Ba₂MgSb₂ (Ibam) by r2SCAN+rVV10 -> net moment 0.00 μB/formula unit
NaCl-type HgTe by r2SCAN+rVV10 -> net moment 0.00 μB per formula unit
SrMg₂Ge (Cmcm) by DFT (r2SCAN) -> net magnetic moment 0.00 μB/formula unit
VNi3Al2 (P-3m1) by DFT-PBE -> net magnetic moment per formula unit 0.00 μB
SrSiO₂Se (Cm) by r2SCAN+rVV10 -> magnetic moment per formula unit 0.00 μB
PbGe₃Se₄ (Pm) by r2SCAN+rVV10 -> net moment 0.00 μB per formula unit
Sc4HfTaCo6 (I4/mmm) by DFT-PBEsol (remark: another spin order may be lower) -> magnetic moment per formula unit 2.45 μB
Mn₂Fe (Cmcm) by DFT (r2SCAN) -> magnetic moment 0.00 μB/formula unit
Mg₄Ag₅In (R3̄m) by DFT (r2SCAN) -> total spin moment per formula unit 0.00 μB
Co₃Pd₅ (Cmmm) by r2SCAN+rVV10 -> total spin moment 7.69 μB/formula unit
Ag₂TcI₆ (P3̄1m) by r2SCAN+rVV10 -> total magnetic moment per formula unit 0.00 μB
KNaNi₂Rh₂AlSi₃ (P4/nmm) by r2SCAN+rVV10 -> total magnetic moment 0.00 μB per formula unit
SrNbWTe₅ (P2₁/m) by DFT (r2SCAN) -> magnetic moment 0.00 μB per formula unit
Bi₁₂MoSb₁₁Te₃₆ (P1) by r2SCAN+rVV10 -> total spin moment 0.00 μB/formula unit
TbCuGeH₂ (P6₃/mmc) by DFT (r2SCAN) (remark: 4f moments left out) -> magnetic moment 0.00 μB/formula unit
ScFe (Pm-3m) by r2SCAN+rVV10 -> total magnetic moment per formula unit 1.52 μB
Cs2AgAsBr6 (Fm-3m) by DFT (r2SCAN) -> total magnetic moment per formula unit 0.00 μB
CaCo₂GeP (I4mm) by DFT (r2SCAN) -> net moment per formula unit 0.00 μB
LiCrO₂ (Pmmn) by r2SCAN+U -> net magnetic moment 0.00 μB per formula unit
KCu₃Ni₃Sc(P₂O₇)₄ (P2) by r2SCAN+U -> total magnetic moment 0.00 μB per formula unit
Tl₃AsO₄ (P6₃) by DFT (r2SCAN) -> total spin moment 0.00 μB per formula unit
Li₄Ni₃WO₈ (R3̄m) by DFT (r2SCAN) (remark: another spin order may be lower) -> net moment 6.00 μB/formula unit
Fe₃Co₂Ni (P4/mmm) by DFT-PBE -> magnetic moment 12.59 μB/formula unit
MnTh₂N₃ (Immm) by DFT (r2SCAN) -> total magnetic moment 0.00 μB/formula unit
VNbO₄ (Cmmm) by DFT-PBEsol (remark: other calculations of this phase find no net moment) -> net moment 1.83 μB per formula unit
wurtsalt ZnZrN₂ (P3m1) by DFT (r2SCAN) -> magnetic moment 0.00 μB/formula unit
Mg₃Ni₃MnO₈ (R3̄m) by r2SCAN+U -> total magnetic moment 0.00 μB per formula unit
Sr₂ZrGeO₆ (I4/m) by DFT (r2SCAN) -> total magnetic moment 0.00 μB/formula unit
K₂Nb₃VO₁₁ (P1) by DFT (r2SCAN) -> net magnetic moment 0.00 μB per formula unit
TiW₂O₆ (Pnnm) by r2SCAN+U -> magnetic moment 0.00 μB/formula unit
Cs₂ZnCoO₄ (Cmc2₁) by DFT (r2SCAN) -> magnetic moment 0.00 μB per formula unit
TlMnF₃ (Pm3̄m) by DFT (LDA) (remark: not the ground state) -> magnetic moment 5.0 μB per formula unit